Task: estimate the DFT (r2SCAN) result for monoclinic ClCs2N2 in C2/m.
Answer: energy of the first peak relative to the first inflection point 0.5 eV